With DFT-HSE06, we obtain for ScAu4Sn [P6/mmm] a volume of the unit cell of 116.8 Å³ and a number of atoms in the cell of 6.